First-principles data

* Gd5In3O(102) surface (I4/mcm, no. 140), Gd-terminated, with In beneath: DFT (r2SCAN) work function 3.2 eV